YbCoC2 [Amm2] by DFT (r2SCAN) -> absolute value of the spin moment μ$_S$ at the Yb site (SOC included) 0.38 Bohr magnetons, absolute value of the spin moment μ$_S$ at the Co site (SOC included) 0.46 Bohr magnetons, total spin magnetic moment with spin-orbit coupling 0.81 μB per formula unit
Sr6AsP2Cl3 [C2/m] by r²SCAN+rVV10 shifted to the HSE06 gap -> theoretical optical absorption onset relative to E$_g$ 0.18 eV, lowest photon energy with direct absorption coefficient α$_{dir}$ ≥ 10 μm⁻¹ 2.59 eV, direct absorption coefficient at 589 nm 0.00 per μm, ideal solar cell efficiency η (thickness L = 0.5 μm, direct absorption) 15.1 %
film of ZrB$_{12}$ (100) [Fm-3m] on Cs$_2$Se$_3$ (010) [Cmc2$_1$] by r²SCAN+rVV10 (remark: this method failed a lab check: work of separation) -> work of separation per unit area 0.74 J/m2
Li$_2$UN$_2$ [P-3m1], phosphorus-on-nitrogen substitution, on 1 of 18 sublattice sites by hybrid DFT (HSE06) (remark: doubtful: it includes the strain energy of another functional's geometry) -> substitution energy 1.5 eV
GaBr2 [C2/m] by hybrid DFT (HSE06) -> average electron effective mass 0.39 m₀
(100) CaYAgS$_3$ surface [P2$_1$/m], 7.3 Å thick by DFT (LDA) -> surface IP 5.1 eV
Y$_2$FeCoSi$_2$ [P-4m2] by DFT (r2SCAN) -> electron occupation of the 3p subshell per silicon atom 3.1, E$_F$-referenced center of mass of the occupied Si 3p partial DOS -3.15 eV
C$_{10}$H$_{18}$CoN$_2$O$_8$ [P2$_1$/c] by r²SCAN+rVV10 -> mean net atomic charge of N from Bader analysis -1.31 e, mean net atomic charge of H from Bader analysis 0.20 e, mean net atomic charge of Co from Bader analysis 1.46 e, mean net atomic charge of C from Bader analysis 0.77 e, mean net atomic charge of O from Bader analysis -1.26 e
K2LiZnF6 [Fm-3m] by DFT (r2SCAN) -> V$_{zz}$(K) 0.00 ×10²¹ V/m², V$_{zz}$(Li) 0.00 ×10²¹ V/m², V$_{zz}$(Zn) 0.00 ×10²¹ V/m², V$_{zz}$(F) 13.1 ×10²¹ V/m², asymmetry parameter η of the F EFG tensor 0.00
SrLaIn [P3m1] by DFT (r2SCAN) -> reflectance at 450 nm 47 %, reflectance at 550 nm 52 %, reflectance at 633 nm 54 %, reflectance at 650 nm 54 %
MoPtAl$_2$ [P4/mmm], (001) plane strained biaxially by -1% by rSCAN -> electronic DOS in a window of about ±0.2 eV centered on the Fermi energy 0.706 states/eV per atom, ⟨v$_F$⟩ 3.038 10⁵ m/s, strain energy per atom 0.683 meV atom⁻¹, mean biaxial stress (tension positive) -0.583 GPa
LaCuCl4 [I41/amd] by r²SCAN+rVV10 -> closest Cu–Cl contact distance 2.27 Å, closest La–Cl contact distance 2.82 Å
CaY3Te3I2 [R3m] by r²SCAN+rVV10 -> K$_0$ 32 GPa
GdDySe2I2 [Pmm2] by r²SCAN+rVV10 -> effective mass of electrons along the crystallographic b axis 2.7 m₀, electron effective mass along [100] 5.0 m₀, m$_e$* along c 12 m₀
In2Al2P3As [R3m] by r²SCAN+rVV10 -> theoretical largest E$_g$ near the Fermi energy 1.245 eV, theoretical energy of the lowest unoccupied state relative to the highest occupied state 1.245 eV
Y3CoPd [P21/m] by DFT (r2SCAN) (remark: metallic, and in good metals electrons carry most of the heat) -> Pugh ratio (K/G) 2.98, longitudinal speed of sound 3.76 km s⁻¹, transverse sound velocity 1.81 km s⁻¹, mean sound speed 2.04 km s⁻¹, θ$_D$ 210 K, minimum phonon thermal conductivity 0.49 W/m-K
Y5ScRh3Pd3 [Imm2] by r²SCAN+SOC -> electronic DOS in a window of about ±0.4 eV centered on the Fermi energy 0.519 states/eV per atom
YAgSe2 [P3m1] by HISS -> theoretical E$_{gap}$ 3.1 eV
KBaGaO3 [C2/m] by DFT (r2SCAN) -> ΔH$_f$ -2.1 eV per atom
Co$_2$AgSn$_4$ [R-3m] by DFT (r2SCAN) -> elastic modulus c$_{11}$ 150 GPa, elastic modulus c$_{12}$ 70.8 GPa, elastic modulus c$_{13}$ 63.7 GPa, elastic modulus c$_{33}$ 168 GPa, elastic modulus c$_{44}$ 44.7 GPa, elastic modulus c$_{14}$ -9.0 GPa
SbB3N4 [Amm2] by GFN1-xTB (tight binding) -> electronic DOS in a window of about ±0.2 eV centered on the Fermi energy 0.162 states/eV per atom
La$_3$AgSn [C2/m] by DFT (r2SCAN) -> La 5d contribution to N(E$_F$) in states per eV per La atom 0.99, La 4f contribution to N(E$_F$) in states per eV per La atom 0.10, Ag 4d contribution to N(E$_F$) in states per eV per Ag atom 0.051, Sn 5s contribution to N(E$_F$) in states per eV per Sn atom 0.020, Sn 5p contribution to N(E$_F$) in states per eV per Sn atom 0.26
Zn$_2$AuInTe$_4$ [Pc], temperature: 300, bands: hse06, carriers: electrons, doping: 19 by phonons at Γ and the response to a field (r²SCAN+rVV10) -> ε$_s$ (AMSET input) 12.2, effective POP energy 20 meV
C$_{14}$H$_{12}$MnNO$_3$ [P-1] by r²SCAN+rVV10 -> ΔH$_f$ -0.2 eV per atom